Calculated properties

r2SCAN gives VCaB4 in P6/mmm, hexagonal a unit cell volume (6 atoms) of 57.82 Å³.

PET-OMat-S (machine-learned potential) gives InMg3C in Pm-3m, cubic a unit cell volume of 91.08 Å³ and a number of formula units Z of 1.

rVV10 predicts that CuSnO2 in P4mm, tetragonal has a cell volume V (Z = 1) of 63.43 Å³.

PET-MAD-S 1.6 (machine-learned potential) gives Ga3BN2As2 in Cm a unit cell volume of 233.6 Å³, a number of atoms in the cell of 16 and a volume per atom of 14.60 Å³.

r2SCAN gives NbTaSc2N4O2 in Pm, monoclinic a unit cell volume of 121.0 Å³ and a number of formula units Z of 1.

r2SCAN gives AgF3 in P6122, hexagonal a unit cell volume of 338.2 Å³ and a number of formula units Z of 6.

PET-OMAD-S (machine-learned potential) gives Ga4N3P in R3m, rhombohedral a volume of the conventional unit cell (hexagonal axes, 24 atoms) of 317.5 Å³ and a volume per atom of 13.23 Å³.

MACE-MPA-0 (machine-learned potential) predicts that GeZrO3 in Pm-3m, cubic has a conventional cell volume of 71.75 Å³, a number of atoms in the cell of 5 and a volume per atom of 14.35 Å³.

r2SCAN+U gives TiSi2O5 in Immm, orthorhombic a unit cell volume of 436.2 Å³ and a number of atoms in the cell of 32.

PET-OMat-S (machine-learned potential) gives Al4ZnNiMn2 in Pmmm, orthorhombic a unit cell volume (Z = 1) of 106.9 Å³.

r2SCAN gives BaSrTe2 in P4/mmm a conventional cell volume of 164.4 Å³, a number of formula units Z of 1 and a volume per atom of 41.09 Å³.

LDA predicts that SnTe2 in P63/mmc, hexagonal has a unit-cell volume of 178.7 Å³, a number of atoms in the cell of 6 and a volume per atom of 29.78 Å³.

vdW-DF gives TiTaO4 in Pmn21 a cell volume (12 atoms) of 141.2 Å³.

PET-OMAD-S (machine-learned potential) gives CdGePSb in R3m, rhombohedral a conventional cell volume (hexagonal axes) of 319.1 Å³, a number of atoms in the cell of 12 and a volume per atom of 26.59 Å³.

HSE06 predicts that Sr9Cu2Zn4O14 in C2/m has a unit-cell volume of 896.1 Å³ and a number of formula units Z of 2.

PBEsol predicts that AlIrBaO6 in P-31m, trigonal has a cell volume V (18 atoms) of 253.4 Å³.

PBEsol predicts that PdPtGe2 in Pmn21, orthorhombic has a unit cell volume of 128.1 Å³, a number of atoms in the cell of 8 and a volume per atom of 16.01 Å³.

PET-OMat-S (machine-learned potential) predicts that CuNi3 in P4/mmm, tetragonal has a unit-cell volume (4 atoms) of 43.96 Å³.

MS-PBEl gives Nb2C in P-3m1 a conventional cell volume of 42.13 Å³, a number of atoms in the cell of 3 and a volume per atom of 14.04 Å³.

r2SCAN predicts that Au5Ba8 in C2/m, monoclinic has a unit cell volume (26 atoms) of 1194 Å³.

PBEsol predicts that Au8Sb3As in P4mm, tetragonal has a cell volume of 236.2 Å³ and a number of formula units Z of 1.

r2SCAN+D3(BJ)-ATM gives Ga5Ru2Sr in C2/m, monoclinic a conventional cell volume of 293.4 Å³ and a number of atoms in the cell of 16.

PBEsol predicts that Ni4Pt2Pd3Co4 in Cm, monoclinic has a unit cell volume of 318.5 Å³ and a number of formula units Z of 2.

r2SCAN gives CdSc3N in Pm-3m, cubic a unit cell volume (5 atoms) of 88.40 Å³.

r2SCAN gives AgAuI2 in P63/mmc a unit-cell volume (Z = 2) of 290.1 Å³ and a volume per atom of 36.26 Å³.

r2SCAN gives HfZr2O6 in P-31m a unit-cell volume of 112.7 Å³, a number of atoms in the cell of 9 and a volume per atom of 12.52 Å³.

MACE-MPA-0+D3(BJ) (machine-learned potential) predicts that Ga3In5Se8 in P3m1, trigonal has a unit cell volume (16 atoms) of 451.7 Å³.

PBEsol predicts that WHg3N4 in I-42m, tetragonal has a unit cell volume of 252.4 Å³, a number of formula units Z of 2 and a volume per atom of 15.77 Å³.

CHGNet 0.3.0+D3(BJ) (machine-learned potential) predicts that GeC3O8 in C2, monoclinic has a cell volume of 214.0 Å³ and a number of formula units Z of 2.

r2SCAN+D3(BJ) gives BiAsSe2Te in R-3m, rhombohedral a volume of the unit cell (hexagonal axes) of 822.3 Å³ and a number of atoms in the cell of 30.

PBE gives hexagonal close-packed Sn a unit cell volume (2 atoms) of 55.41 Å³.

r2SCAN predicts that Pb2Ni3La2 in R-3m, rhombohedral has a unit cell volume (hexagonal axes, 21 atoms) of 466.8 Å³.